With r2SCAN, we obtain for Ca₂NiIrSb₂ (Ibam) a states at Fermi level with spin-orbit coupling of 0.45 per eV per atom.
Calculations on Li₂CeSnS₄ (P2/m) with r2SCAN yield a states at Fermi level with spin-orbit coupling of 0.76 per eV per atom.